## Pb3ZnSTe3 (R3m)
mBEEF results
mean atomic volume: 37.2 A^3/atom